Computed values

With r2SCAN, we obtain for a self-trapped electron polaron in rhombohedral strontium zirconium oxide Sr2Zr7O16 (R-3) (remark: the carrier may be free) an E_trap of 0.76 eV, a level position below the CBM of 1.82 eV and a distortion energy E_dist of 1.06 eV.

Calculations on SrCa5S2Se4 (C2/m) with r2SCAN (remark: doubtful) yield an electron effective mass of 0.41 m0.

With r2SCAN, we obtain for Ti2NiPtGe2 (Pm) a number of 3d electrons per titanium atom in filled states of 2.8, a centre of gravity of the occupied Ti 3d states with respect to the top of the valence band of -1.95 eV, a number of 3d electrons per nickel atom in filled states of 8.8, a centre of gravity of the occupied Ni 3d states with respect to the top of the valence band of -2.54 eV, a number of 5d electrons per platinum atom in filled states of 8.8 and a centre of gravity of the occupied Pt 5d states with respect to the top of the valence band of -4.33 eV.

With r2SCAN, we obtain for MoRh2Ir (Cmcm) a number of 4d electrons per molybdenum atom in filled states of 5.1, a Mo 4d-band center vs. EF (occupied states) of -3.51 eV, a number of 4d electrons per rhodium atom in filled states of 8.1, a Rh 4d-band center vs. EF (occupied states) of -3.54 eV, a number of 5d electrons per iridium atom in filled states of 7.8 and an Ir 5d-band center vs. EF (occupied states) of -3.83 eV.